DFT results

Formula & Space group & Case & Functional & Remark & Result \\
\hline
Au$_2$LaGe$_2$ & I4/mmm & - & HISS & - & near-Fermi-level density of states (DOS, window half-width ≈ 0.2 eV) 0.197 states/eV per atom \\
NiSi$_2$(111) (Fm-3m)/RuSb$_2$(010) (Pnnm) & - & - & r2SCAN+rVV10 & - & shortest nearest-neighbor distance across the interface 2.50 Å; interface dipole 0.02 eV \\
Pt$_6$NbLi & P4/mmm & - & r2SCAN meta-GGA & - & N_4d(E$_F$) of Nb in states/(eV·Nb atom) 0.34; N_5d(E$_F$) of Pt in states/(eV·Pt atom) 0.75 \\
Ta$_4$SiSe$_8$ & F-43m & - & r2SCAN meta-GGA & - & optical reflectivity R at 450 nm 35 %; optical reflectivity R at 550 nm 33 %; optical reflectivity R at 633 nm 37 %; optical reflectivity R at 650 nm 38 % \\
W2RuB2 & Pnnm & - & r2SCAN meta-GGA & - & N_5d(E$_F$) of W in states/(eV·W atom) 0.72; N_4d(E$_F$) of Ru in states/(eV·Ru atom) 1.14; N_2p(E$_F$) of B in states/(eV·B atom) 0.10 \\
ReK$_2$Br$_4$F$_2$ & C2/m & - & r2SCAN+rVV10 & - & V/N 26.0 Å³/atom \\
Fm-3m PtSn2(110) on F-43m ZnS(110) & - & - & r2SCAN+rVV10 with HSE06 band edges & this method failed a lab check: a barrier's change between two metals on one substrate & n-SBH 1.81 eV; p-SBH 1.60 eV \\
Cd$_8$Pd$_4$Li & I4/mmm & - & r2SCAN meta-GGA & - & relative mass increase Δm/m$_0$ for the first Mg uptake step 1.2 % \\
AuAg$_2$SiS$_4$ & I-42m & - & r2SCAN meta-GGA & - & real permittivity ε′ at 633 nm 3.8; imaginary part of the relative permittivity at 633 nm 2.0 \\
Pa$_2$SrSe$_5$ & I4/mcm & - & r2SCAN+rVV10 & - & local magnetic moment on Pa 0.84 μB \\
CsHO & Cmc21 & +3% biaxial strain in the (001) plane & AK13 & - & average high-frequency dielectric constant 2.457; orientationally averaged refractive index in the long-wavelength limit 1.567 \\
Rb2V3O8 & P4bm & at 300 K & r2SCAN+U & - & 100 × F$_{cubic}$/F$_{harmonic}$ at classical thermal displacements 16; percentage contribution of four-phonon processes to the scattering of heat-carrying phonons 25; Wigner coherence term as a percentage of total κ$_L$ 51 \\
Hg$_3$MgS$_2$Te$_2$ & R3m & (0001)-plane biaxial strain: +2% & optB88-vdW & - & ΔE vs. the undeformed cell 5.335 meV atom⁻¹; mean in-plane stress (negative in compression) 1.382 GPa \\
Pt$_3$TiSc$_2$ & Immm & (1 1 4) facet & r2SCAN meta-GGA & - & work function φ 3.85 eV \\
Ni$_{12}$YB$_6$ & R-3m & - & r2SCAN meta-GGA & - & number of 4d electrons per yttrium atom in filled states 1.9; occupied Y 4d band centre relative to E$_F$ -3.17 eV; number of 3d electrons per nickel atom in filled states 8.8; occupied Ni 3d band centre relative to E$_F$ -2.52 eV; number of 2p electrons per boron atom in filled states 2.7; occupied B 2p band centre relative to E$_F$ -4.71 eV \\
GaCoOsHf & F-43m & - & PET-OMat-S (machine-learned potential) & - & lowest q = 0 optical phonon frequency ν$_{opt}$ (minus sign if imaginary) 171.2 cm^-1 \\
V$_2$NbSb & P4$_2$/mmc & - & r2SCAN meta-GGA & The state that began with all its spins parallel has lost its moments, and lies 3.4 meV per spin above this order in r2SCAN, which is far less than parallel spins do in the model. So its spins don't follow the model, and none of these values can be relied on & average spin moment per V atom including induced moments 0.40 μB \\
AlN glass & - & Yb dopant on an Al site (Yb$_\text{Al}$), avg. over sites & HSE06 hybrid DFT & this method missed its lab check in oxides; a learned potential made the glass; often inside a band & vertical (Franck–Condon) 0 → -1 transition level above the VBM 3.73 eV; vertical charge transition level below the CBM, charge 0 to -1 -0.22 eV \\
La2SbO2 & I4/mmm & - & MS1 & - & V/N 23.0 Å³/atom \\
Cu2MgSiS4 & I-42m & Si on Mg's site & HSE06 hybrid DFT & - & (1−/2−) level relative to the valence band maximum 2.57 eV; (1−/2−) level's depth below the conduction band minimum 0.40 eV \\
Pd8BiP2 & C2/m & - & r2SCAN meta-GGA & - & spectral extent of optical hyperbolicity 0.00 eV; average imaginary part of the interband relative permittivity (800–2500 nm) 38 \\
MnP-type NiGe & - & - & r2SCAN meta-GGA & - & optical reflectivity R at 450 nm 48 %; optical reflectivity R at 550 nm 55 %; optical reflectivity R at 633 nm 57 %; optical reflectivity R at 650 nm 57 % \\
Cu3VSe2S2 & Cmm2 & - & r2SCAN meta-GGA & - & phonon frequency ω of the mode with the highest Raman intensity 287 cm^-1; % of total integrated Raman intensity in the dominant peak 27; differential Raman cross section per unit volume of the strongest line 2200 ×10⁻⁹ per cm per sr; total Raman scattering efficiency S 8000 ×10⁻⁹ per cm per sr; Tr(ε$_∞$)/3 7.31 \\
Gd2YMg3Rh2Cu & Amm2 & - & r2SCAN meta-GGA & - & local magnetic moment on Gd 7.14 μB; local magnetic moment on Y 0.04 μB; local magnetic moment on Rh -0.07 μB \\